First-principles data

monoclinic Rb2SeS3 [C2/c, monoclinic] / r²SCAN+rVV10 shifted to the HSE06 gap / absorption threshold for vertical transitions at α = 10 μm⁻¹: 1.84 eV / theoretical maximum power conversion efficiency of a 0.5 μm thick solar cell from direct absorption: 24.7 %
cubic HfCa6O8 [Fm-3m, cubic] / r²SCAN shifted to the HSE06 gap / absorption threshold for vertical transitions at α = 10 μm⁻¹: 6.35 eV / α at 589 nm (direct transitions only): 0.00 per μm / theoretical maximum power conversion efficiency of a 0.5 μm thick solar cell from direct absorption: 0.0 %
cubic TaGdRa2O6 [Fm-3m, cubic] / r²SCAN shifted to the HSE06 gap / absorption threshold for vertical transitions at α = 10 μm⁻¹: 5.61 eV / α at 589 nm (direct transitions only): 0.00 per μm / theoretical maximum power conversion efficiency of a 0.5 μm thick solar cell from direct absorption: 0.0 %
cubic ErAgCs2Cl6 [Fm-3m, cubic] / r²SCAN+rVV10 shifted to the HSE06 gap / absorption threshold for vertical transitions at α = 10 μm⁻¹: 5.95 eV / α at 589 nm (direct transitions only): 0.00 per μm / theoretical maximum power conversion efficiency of a 0.5 μm thick solar cell from direct absorption: 0.0 %
cubic Pa4Li3KO12 [Im-3, cubic] / r²SCAN shifted to the HSE06 gap / absorption threshold for vertical transitions at α = 10 μm⁻¹: 5.75 eV / α at 589 nm (direct transitions only): 0.00 per μm / theoretical maximum power conversion efficiency of a 0.5 μm thick solar cell from direct absorption: 0.0 %
monoclinic TaCoSr2O6 [C2/m, monoclinic] / r²SCAN+U shifted to the HSE06 gap / absorption threshold for vertical transitions at α = 10 μm⁻¹: 4.46 eV / α at 589 nm (direct transitions only): 0.00 per μm / theoretical maximum power conversion efficiency of a 0.5 μm thick solar cell from direct absorption: 0.0 %
Al5Yb3O12 garnet / r²SCAN shifted to the HSE06 gap / absorption threshold for vertical transitions at α = 10 μm⁻¹: 5.83 eV / α at 589 nm (direct transitions only): 0.00 per μm / theoretical maximum power conversion efficiency of a 0.5 μm thick solar cell from direct absorption: 0.0 %
cubic NiCdCs2F6 [Fm-3m, cubic] / r²SCAN+U shifted to the HSE06 gap / absorption threshold for vertical transitions at α = 10 μm⁻¹: 6.95 eV / α at 589 nm (direct transitions only): 0.00 per μm / theoretical maximum power conversion efficiency of a 0.5 μm thick solar cell from direct absorption: 0.0 %